ordered Mg₀.₅Zn₁.₅Cu in Cmcm, orthorhombic
functional: r2SCAN
Im ε_inter at ħω = 3 eV: 7.5
Im ε_inter at ħω = 5 eV: 3.8

AlAgU in P6₃/mmc, hexagonal
functional: PBEsol+SOC
average DOS within approximately ±0.2 eV of the Fermi level: 1.558 states/eV per atom
maximum atom-resolved spin moment: 2.245 μB
maximum on-site orbital magnetic moment (absolute value): 1.090 μB

ordered Ga₀.₈Al₀.₂N in R3m, rhombohedral
functional: r2SCAN
frequency of the lowest Γ-point optical mode (negative values denote imaginary frequencies): 91.64 cm-1
mean phonon thermal conductivity κ_ph at a temperature of 300 K: 126.2 W/mK
lattice thermal conductivity perpendicular to the c axis at room temperature: 145.1 W/mK
directionally averaged lattice thermal conductivity at room temperature without isotope scattering: 144.0 W/mK

ordered Ta₁.₅Nb₀.₅O₅ in P1, triclinic, ε_[100] = +3%, uniaxial
functional: G0W0+BSE
binding energy E_b of the lowest-energy direct exciton: 0.472 eV
energy of the lowest optically active exciton: 4.039 eV
n(589 nm) with excitonic effects: 2.463

Mg3Zn3S2Te4 in P3m1
functional: AK13
conduction-band effective mass: 0.45 m_0

In₅CuSe₈ in C2, monoclinic
functional: r2SCAN+rVV10
average volume per atom: 27.4 Å³ per atom

(112)-oriented Pt₃Ni surface in I4/mmm, tetragonal, outermost layer Pt3Ni, subsurface Pt3Ni
functional: r2SCAN
surface energy σ: 1.64 J/m²

Hg₂GeSiP₄ in I4̄, tetragonal
functional: PBEsol
heat of formation: -0.04 eV atom⁻¹

BaSrW2O8 in I-4m2
functional: r2SCAN shifted to the HSE06 gap
index of refraction at 589 nm for light polarized perpendicular to the c-axis: 1.79
index of refraction for c-polarized light (589 nm): 1.88

NbSn₂AsP₆O₂₄ in R3, rhombohedral
functional: r2SCANh
theoretical band gap: 4.48 eV

K2CuCrS4 in Fddd
functional: r2SCAN+rVV10
S 3p orbital occupancy per atom: 4.8
DOS-weighted average of E − E_F over occupied S 3p states: -3.04 eV

Cd₂Ge₂As₃P in C2, monoclinic, As vacancy defect (v(As)), 4c site (0.25, 0.26, 0.72)
functional: r2SCAN+rVV10 with HSE06 band edges
remark: further charges may be stable
acceptor ionization energy (−1/0): 0.18 eV
trap depth E_c − E_t (−1/0): 0.64 eV

AuAg₁₄As in Amm2, orthorhombic
functional: r2SCAN
average Bader volume per Ag atom: 17.1 Å^3
average Bader volume per Au atom: 19.9 Å^3
average Bader volume per As atom: 18.9 Å^3

AlAs (aluminum arsenide) in F4̄3m, cubic, vacancy-mediated P diffusion on the As sublattice, zinc-blende, q = +1
functional: r2SCAN
remark: The lowest form's or the saddle's largest moves, in the smaller cell and then in HSE06, add up to over 0.8 Å, so HSE06's value is less sure
migration barrier for 3D diffusion: 2.70 eV
highest solute-jump saddle-point energy E_sp: 2.70 eV

LaPS in Pnma, orthorhombic, H at an interstitial site (Hᵢ), in the growth limit that most favours this defect
functional: r2SCAN with HSE06 band edges
remark: further charges may be stable
defect formation energy with E_F halfway between the VBM and CBM: 1.10 eV

Ga₃CuAs₂Se₂ in P4̄m2, tetragonal
functional: HSE06
remark: without LO-TO splitting
highest Γ-point phonon frequency: 282 cm-1